Simulation summary

| formula | space group | case | method | result |
|---|---|---|---|---|
| orthorhombic Au₂BaSe₄Si | I222 | at 300 kelvin | r2SCAN+rVV10 | median vg (heat carriers, highest-κ direction) 1.0 km/s; median lifetime of heat-carrying phonons along the direction of highest thermal conductivity 8.6 ps |
| triclinic AsBiGe₂P₂Sn₂Zn₂ | P1 | superlattice period 1 + 1 | r2SCAN | average distance between Bi and its 4 nearest neighbours 2.821 Å |
| hexagonal CuPbS₇Y₃ | P6₃ | - | r2SCAN+SOC | CBM effective mass 0.55 m_e |
| orthorhombic La₂Y₃ | Pnma | - | r2SCAN | energy above the ground-state hull 54 meV/atom; atomization energy per atom 3.99 eV per atom; total density of states (TDOS) at EF 0.99 per eV per atom; density 5.10 g/cm³ |
| orthorhombic NiRu₆Ta₅ | Immm | - | PBEsol+DMFT at 600 K with a fixed double counting | magnetic-ion contribution to the states at the poorer edge of the DMFT gap (0 if there is no gap or a wide band sets it) 0.00 % |
| Ti5Al2C3 | R-3m | - | r2SCAN | absorption cross section per particle volume (C_abs/V) for a small sphere immersed in water, 400 to 700 nm 12 μm²/μm³; absorption cross section per particle volume (C_abs/V) for a small sphere immersed in water, 700 to 1350 nm 6.2 μm²/μm³ |
| monoclinic MnO₈Pb₂Sb | C2/m | - | r2SCAN | mean atoms-in-molecules (AIM) basin volume for Pb 13.5 Å3; mean atoms-in-molecules (AIM) basin volume for Mn 8.4 Å3; mean atoms-in-molecules (AIM) basin volume for Sb 9.3 Å3; mean atoms-in-molecules (AIM) basin volume for O 13.2 Å3 |
| tetragonal BaTiO₃(100) grown on InSe(0001) (P6₃/mmc) | - | - | r2SCAN+rVV10 with HSE06 band edges | valence band offset of BaTiO₃ with respect to InSe -1.55 eV; conduction band offset of BaTiO₃ with respect to InSe 0.62 eV |
| CaZn5 | P6/mmm | - | r2SCAN | incompressibility 73 GPa |
| BaLaON | Pmc21 | - | r2SCAN | energy above the ground-state hull 85 meV/atom; atomization energy per atom 5.46 eV per atom; density 5.41 g/cm³ |
| Na2HfGeSe4 | P2/m | - | r2SCAN | electric field gradient Vzz at Hf -14.7 ×10²¹ V/m²; asymmetry parameter of the electric field gradient at Hf 0.12; magnitude of the Hf quadrupole coupling constant 1198 MHz; highest nuclear quadrupole resonance frequency of hafnium 256 MHz; electric field gradient Vzz at Ge 1.95 ×10²¹ V/m²; asymmetry parameter of the electric field gradient at Ge 0.02 |
| B3N2P | Imm2 | +3.6% biaxial strain in the (100) plane | r2SCAN | wavenumber of the lowest-lying optical phonon at the Brillouin zone centre (negative if imaginary) 386.1 cm^-1 |